At the r2SCAN+D3(BJ) level, tellurium incorporated on the selenium sublattice (Te(Se)) (site 1 of 3) in triclinic SnGeSSe3 (P-1, no. 2) (sublattice concentration 1/12) shows a theoretical highest occupied to lowest unoccupied eigenvalue gap of 0.000 eV. At the r2SCAN+D3(BJ) level, triclinic Ag4Zn2Sn2S2Te5I (P1, no. 1) (middle impurity pair) shows a theoretical highest occupied to lowest unoccupied eigenvalue gap of 0.104 eV. According to r2SCAN+rVV10, As substituting for Te (next to 4 Hg) in Hg4Zn2Se3Te3 (Pm) (1 in 6) (remark: doubtful: the moment doesn't fit the electron count, so bands are partly filled on this k-mesh) has a theoretical highest occupied to lowest unoccupied eigenvalue gap of 0.000 eV. At the vdW-DF2 level, tungsten incorporated on the silver sublattice (W(Ag)) in orthorhombic AgCNS (Pnnm, no. 58) (W doping level: 25%) shows a theoretical highest occupied to lowest unoccupied eigenvalue gap of 0.000 eV. According to r2SCAN0, orthorhombic Li2FeBr4 (Cmmm, no. 65) has a theoretical highest occupied to lowest unoccupied eigenvalue gap of 4.674 eV and a largest atomic spin magnetic moment of 3.736 Bohr magnetons. According to HSE06 hybrid DFT, a neutral oxygen-site vacancy (V(O)) in monoclinic Rb4IrO4 (C2/m, no. 12) (36 atoms/cell) has a theoretical highest occupied to lowest unoccupied eigenvalue gap of 0.842 eV, a total magnetic moment per cell of 8 Bohr magnetons and a largest atomic spin magnetic moment of 1.431 Bohr magnetons. According to N12, a neutral calcium self-interstitial (Ca(i)) in tetragonal CaRuO4 (I4_1/amd, no. 141) (48 atoms/cell) has a theoretical highest occupied to lowest unoccupied eigenvalue gap of 0.088 eV. According to r2SCAN+rVV10, zirconium incorporated on the tantalum sublattice (Zr(Ta)) in tetragonal VTaO4 (I4_1md, no. 109) (sublattice concentration 1/6) has a theoretical highest occupied to lowest unoccupied eigenvalue gap of 0.000 eV. According to SOGGA, a neutral oxygen-site vacancy (V(O)) (3-fold site) in orthorhombic MgPd3O6 (Cmmm, no. 65) (40 atoms/cell) has a theoretical highest occupied to lowest unoccupied eigenvalue gap of 0.109 eV. According to optPBE-vdW, mercury incorporated on the gallium sublattice (Hg(Ga)) (site 4 of 5) in monoclinic Ga5Al3As4Sb4 (Cm, no. 8) (Hg doping level: 20%) has a theoretical highest occupied to lowest unoccupied eigenvalue gap of 0.000 eV. According to B3LYP, the neutral lithium interstitial (Li(i)) in monazite-type calcium selenate (24 atoms/cell) has a theoretical highest occupied to lowest unoccupied eigenvalue gap of 2.627 eV, a total magnetic moment per cell of 1 Bohr magnetons and a largest atomic spin magnetic moment of 0.313 Bohr magnetons. According to HSE06 hybrid DFT, a neutral indium-site vacancy (V(In)) (site 1 of 2) in orthorhombic In2S3 (indium sulfide) (Fddd, no. 70) (40 atoms/cell) has a theoretical highest occupied to lowest unoccupied eigenvalue gap of 0.716 eV, a total magnetic moment per cell of 3 Bohr magnetons and a largest atomic spin magnetic moment of 0.604 Bohr magnetons.